Simulation summary

Bi2Zn3O6 (I-43m, no. 217)
functional: HSE06
computed band-gap energy: 3.7 eV

InAsSe3 (C2/m, no. 12), Ni(As) defect, in the growth that favours it most
functional: r²SCAN+rVV10 with HSE06 band edges
remark: further charges may be stable
midgap formation energy: 1.16 eV